formula; space group; theory; conventional cell volume [Å³]; number of atoms in the cell
SiGeO4; Cm; r²SCAN+D3(BJ)-ATM; 385.4; 24